DFT results

HISS gives Ca3MgO4 (space group P-43m) (fixed MgCd3O4 cell) a lowest zone-center optical phonon frequency (negative if imaginary) of 151.0 cm⁻¹.

MEAM (force field) gives Co4CrFe (space group P-1) a cell volume per atom of 11.2 Å3/atom.

r²SCAN gives ordered Mg0.75Zn0.25Pd3 (space group P4/mmm) an ε″ (interband, 3 eV) of 10 and an ε″ (interband, 5 eV) of 4.5.

G0W0 from r2SCAN predicts that MgCu4As2 (space group R-3m) has an inelastic lifetime τ of 2 eV electrons in the G0W0 approximation of 11.8 fs, a hot-electron inelastic mean free path at 2 eV calculated with G0W0 of 7.9 nm, a hot-electron inelastic mean free path at 5 eV calculated with G0W0 of 2.5 nm, a hot-hole lifetime at 2 eV (G0W0) of 9.7 fs and a hot-hole inelastic mean free path λ_h at 2 eV from one-shot GW of 3.1 nm.